{"formula": "CsCl-type RuSi", "sg": "Pm-3m", "xc": "PBEsol", "mean linear expansion coefficient α at 300 K [×10⁻⁶ K⁻¹]": 7.995, "overall Grueneisen parameter (T = 300 K)": 2.254, "constant-pressure heat capacity at 300 K [J/(mol K)]": 44.78, "entropy at 298.15 K [J/(mol K)]": 47.00}
{"formula": "KNaBe2F6", "sg": "P1", "xc": "PBEsol, harmonic", "ratio of upper to lower edge frequency of the lowest phonon band gap (PBEsol, 1 if no gap)": 1.08, "ZPE (PBEsol) [meV per atom]": 63.7, "vibrational contribution to the entropy at T = 298 K from DFT-PBEsol [J/(mol K)]": 248}
{"formula": "LiBeN", "sg": "P2_1/c", "xc": "a learned potential, harmonic, at constant volume, on a structure that the potential relaxed and DFT didn't", "MLIP harmonic C_V(298 K) [J/(mol K)]": 43.8}
{"formula": "CaMg2Bi2", "sg": "P-3m1", "case": "at 4 GPa", "xc": "PET-OMAD-S (machine-learned potential)", "entropy at 298.15 K [J/(mol K)]": 188.60}
{"formula": "rock-salt BaO", "sg": "Fm-3m", "case": "at 3 GPa", "xc": "PBEsol", "mean linear expansion coefficient α at 300 K [×10⁻⁶ K⁻¹]": 10.29, "overall Grueneisen parameter (T = 300 K)": 1.457, "constant-pressure heat capacity at 300 K [J/(mol K)]": 47.46, "entropy at 298.15 K [J/(mol K)]": 70.92, "measured": "BaO (Fm-3m) at ambient pressure: linear thermal expansion coefficient = 12.8 10⁻⁶/K, heat capacity = 47.23 J/(mol K) (298.15 K), standard entropy = 72.09 J/(mol K) (298.15 K); BaO (rock salt, Fm-3m) at ambient pressure: Grüneisen parameter = 1.631 (298 K)"}
{"formula": "Pt2AlTaO8", "sg": "Immm", "xc": "a learned potential, quasi-harmonic to first order, at constant pressure, on a structure that the potential relaxed and DFT didn't", "heat capacity at constant pressure at 300 K by a learned potential [J/(mol K)]": 210}
{"formula": "Lu3TaO4N2", "sg": "P1", "xc": "PBEsol, quasi-harmonic to first order, at constant pressure, with the electrons' part, if any", "heat capacity at constant pressure at 300 K by PBEsol [J/(mol K)]": 198}
{"formula": "Hf2Ge", "sg": "I4/mcm", "xc": "PBEsol", "entropy at 298.15 K [J/(mol K)]": 107.10}